1. In₆Ga₂As₇Sb [Cm], neutral Sb on the In site (site 3 of 6), 48-atom simulation cell: r2SCAN+D3(BJ) (remark: doubtful) net spin moment of the cell 0.444 μB, largest spin moment on one atom 0.062 μB
2. ScSb₃Se₄TeS [Pm]: PET-OMat-S+D3(BJ) (machine-learned potential) volume 26.5 Å³/atom